Simulation summary

[TPSS] TaNbCN (P6̄m2): cell volume V = 89.77 Å³, number of atoms in the cell = 8
[DFT-r2SCAN] zinc aluminum carbide (ZnAl₂C) (R3̄m): cell volume V (hexagonal axes) = 175.5 Å³, number of formula units Z = 3, volume per atom = 14.62 Å³
[DFT-r2SCAN] scandium indium nitride (ScInN₂) (P3m1): cell volume V = 60.04 Å³, number of formula units Z = 1, volume per atom = 15.01 Å³
[DFT-PBEsol] NiAgSn₈ intermetallic (C222): cell volume V = 471.7 Å³, number of atoms in the cell = 20
[DFT-r2SCAN] zirconium nickel silicide (Zr₂Ni₂Si₃) (Cmcm): cell volume V = 410.2 Å³, number of atoms in the cell = 28
[HSEsol] palladium selenide (PdSe) (P4₂/mbc): cell volume V = 926.4 Å³, number of atoms in the cell = 48
[HSEsol] ordered Ir₂NiAl₀.₅In₂.₅ (I4/mmm): cell volume V (24 atoms) = 365.2 Å³
[r2SCAN+rVV10] magnesium chromium arsenide (Mg₅CrAs₄) (P3̄m1): cell volume V (Z = 4) = 824.0 Å³, volume per atom = 20.60 Å³
[PBE+D3] ordered Mg₀.₅Hg₀.₅S (P4̄m2): cell volume V = 97.15 Å³, number of atoms in the cell = 4
[DFT-PBE] GaBP₂ (P4̄m2): cell volume V (Z = 1) = 63.75 Å³
[DFT-PBEsol] Hf₂Si₃C₅ (P3m1): cell volume V (10 atoms) = 124.3 Å³, volume per atom = 12.43 Å³
[DFT-PBEsol] 2H-Si₀.₅Ge₀.₅: cell volume V = 84.81 Å³, number of atoms in the cell = 4, volume per atom = 21.20 Å³
[DFT-r2SCAN] 2H-GaSb: cell volume V = 115.2 Å³, number of atoms in the cell = 4
[PET-OMat-S (machine-learned potential)] Ni4GeSi3 (Pm): cell volume V = 99.95 Å³, number of atoms in the cell = 8, volume per atom = 12.49 Å³
[HISS] Ga₂SbSe (C2/m): cell volume V = 174.2 Å³, number of atoms in the cell = 8, volume per atom = 21.77 Å³
[DFT-HSE06] CuMg2GaS4 (I-4): cell volume V (Z = 2) = 332.7 Å³, volume per atom = 20.80 Å³